First-principles data

Crystal  Symmetry  Method  Drude plasma energy ħΩ_p [eV]  Root mean square (RMS) electron velocity on the Fermi surface [×10⁵ m/s]  ρλ [×10⁻¹⁶ Ω m²]  ωp,min [eV]  Maximum Drude plasma frequency [eV]  Product of bulk resistivity and mean free path (ρ0λ) along the optimal axis [×10⁻¹⁶ Ω m²]
La5Y7  C2/m  r²SCAN  2.23  2.51  26.4  2.00  2.60  19.7
TiVW6  #123  r²SCAN  6.77  7.48  8.71  6.68  6.94  8.64
Ag3Ca2Ga4Zn  #115  r²SCAN  6.21  8.48  11.1  5.48  6.54  9.72
Ta6Ru5Rh  C2/m  r²SCAN  3.50  3.98  18.1  3.07  4.04  13.9